Calculations on ZrTiB₄ in P6/mmm, No. 191 with r²SCAN yield an unscreened plasma frequency of 4.08 eV, a Fermi velocity vF (rms) of 7.44 ×10⁵ m/s, an electrical resistivity times electron MFP of 23.1 ×10⁻¹⁶ Ω m², a ħω_p,min of 3.77 eV, a maximum plasma energy ħω_p of 4.23 eV and a product of bulk resistivity and mean free path (ρ0λ) along the optimal axis of 21.0 ×10⁻¹⁶ Ω m².
Calculations on Pd3AuSn in Cmcm with r²SCAN yield an unscreened plasma frequency of 4.98 eV, a Fermi velocity vF (rms) of 6.69 ×10⁵ m/s, an electrical resistivity times electron MFP of 14.3 ×10⁻¹⁶ Ω m², a ħω_p,min of 4.32 eV, a maximum plasma energy ħω_p of 5.93 eV and a product of bulk resistivity and mean free path (ρ0λ) along the optimal axis of 10.8 ×10⁻¹⁶ Ω m².
Calculations on Rb₃Na₂AgF₉ in C2/m, No. 12 with r²SCAN yield an unscreened plasma frequency of 0.51 eV, a Fermi velocity vF (rms) of 0.50 ×10⁵ m/s, an electrical resistivity times electron MFP of 105 ×10⁻¹⁶ Ω m², a ħω_p,min of 0.31 eV, a maximum plasma energy ħω_p of 0.74 eV and a product of bulk resistivity and mean free path (ρ0λ) along the optimal axis of 52.0 ×10⁻¹⁶ Ω m².
With r²SCAN, we obtain for Zr₃NiRh₂ in Cmmm, No. 65 an unscreened plasma frequency of 5.41 eV, a Fermi velocity vF (rms) of 4.43 ×10⁵ m/s, an electrical resistivity times electron MFP of 7.94 ×10⁻¹⁶ Ω m², a ħω_p,min of 4.88 eV, a maximum plasma energy ħω_p of 5.86 eV and a product of bulk resistivity and mean free path (ρ0λ) along the optimal axis of 6.90 ×10⁻¹⁶ Ω m².
With r²SCAN, we obtain for CaMg₅Zn₂ in Immm, No. 71 an unscreened plasma frequency of 5.80 eV, a Fermi velocity vF (rms) of 8.69 ×10⁵ m/s, an electrical resistivity times electron MFP of 13.3 ×10⁻¹⁶ Ω m², a ħω_p,min of 5.00 eV, a maximum plasma energy ħω_p of 6.39 eV and a product of bulk resistivity and mean free path (ρ0λ) along the optimal axis of 11.7 ×10⁻¹⁶ Ω m².
With r²SCAN, we obtain for BiP₅ in P2₁/m, No. 11 an unscreened plasma frequency of 0.54 eV, a Fermi velocity vF (rms) of 3.13 ×10⁵ m/s, an electrical resistivity times electron MFP of 555 ×10⁻¹⁶ Ω m², a ħω_p,min of 0.38 eV, a maximum plasma energy ħω_p of 0.69 eV and a product of bulk resistivity and mean free path (ρ0λ) along the optimal axis of 365 ×10⁻¹⁶ Ω m².